Simulation summary

| compound | symmetry | theory | result |
|---|---|---|---|
| Bi$_{4}$Sb$_{2}$Se$_{4}$Te$_{5}$ | No. 8 | r2SCAN+D3(BJ) | unit cell volume 954.7 Å³; number of atoms in the cell 30 |
| NaMnSe2 | P3m1 | r2SCAN+rVV10 | unit cell volume (4 atoms) 97.88 Å³ |
| SiSn | No. 119 | DFT (LDA) | cell volume 82.29 Å³; number of formula units Z 2 |
| YbAgGe | No. 189 | r2SCAN+D4 | conventional cell volume 183.2 Å³; number of atoms in the cell 9 |
| Na$_{3}$Li$_{3}$Al$_{2}$P$_{4}$ | No. 25 | DFT-r2SCAN | unit cell volume 214.2 Å³; number of atoms in the cell 12; volume per atom 17.85 Å³ |
| SrAlH$_{5}$ | No. 19 | r2SCAN+rVV10 | unit cell volume (28 atoms) 289.5 Å³ |
| Ge3P7Se3 | P21 | r2SCAN+rVV10 | volume of the unit cell (52 atoms) 1145 Å³ |
| Lu3Mn2Pb2Ge | Cmcm | DFT-PBE | volume of the conventional unit cell (Z = 4) 715.8 Å³ |